According to r2SCAN+U, monoclinic AlWO4 in P21/m has a magnetic moment of 0.00 μB/atom.